r2SCAN+U run on NiAlTaO₆ (Pnn2, no. 34) finished: net magnetic moment μ = 0.0 Bohr magnetons per atom
DFT-r2SCAN run on BaZrN₂ (P4/nmm, no. 129), (0 0 1) slab, Ba-terminated, with N beneath finished: surface energy = 0.6 J/m^2
PET-OMAD-S (machine-learned potential) run on Cd3HgSe4 (I-42m) (remark: without LO-TO splitting) finished: maximum zone-center phonon frequency (no LO-TO splitting) = 190 cm-1
DFT-r2SCAN run on Nb₈V (I4/mmm, no. 139) finished: max. atomic moment = 1.59 μB, E(lowest non-FM order) − E(FM) = -49 meV per magnetic atom
DFT-PBEsol run on In₄NP₂As (Amm2, no. 38) (remark: without LO-TO splitting) finished: maximum zone-center phonon frequency (no LO-TO splitting) = 440 cm-1
DFT-r2SCAN run on La₄N₂Se₂S (C2/m, no. 12) finished: incompressibility = 57 GPa
r2SCAN+rVV10 run on Sr₂InUS₆ (R3, no. 146) finished: net magnetic moment μ = 0.0 Bohr magnetons per atom
r2SCAN+rVV10 run on Ag₂SnTeSe₂ (Cmc2₁, no. 36) finished: modulus of rigidity (G) = 10.9 GPa, Young modulus = 30.3 GPa, Poisson's ratio (μ) = 0.39, density ρ = 5.88 g/cm³, incompressibility K = 47.0 GPa, AU = 0.31
DFT-HSE06 run on La₂U₂O₇ (Fd3̄m, no. 227) finished: calculated direct band gap = 0.93 eV
DFT-r2SCAN run on MgIrPdZn (Pmmm, no. 47) finished: ρλ along the worst axis = 18.5 ×10⁻¹⁶ Ω m²
DFT-r2SCAN run on Y₅ZnSe₄ (I4/m, no. 87) finished: average atomic basin volume of yttrium from Bader analysis = 16.5 Å^3, average atomic basin volume of zinc from Bader analysis = 33.1 Å^3, average atomic basin volume of selenium from Bader analysis = 31.9 Å^3
HSE06 + SOC run on ramsdellite titania (Pnma, no. 62), conduction electrons finished: Seebeck coefficient S at T = 600 K and doping concentration 1e+18 cm⁻³ = -779 μV K⁻¹, Seebeck coefficient S at T = 600 K and doping concentration 1e+19 cm⁻³ = -581 μV K⁻¹, Seebeck coefficient S at T = 600 K and doping concentration 1e+20 cm⁻³ = -383 μV K⁻¹, Seebeck coefficient S at T = 600 K and doping concentration 1e+21 cm⁻³ = -194 μV K⁻¹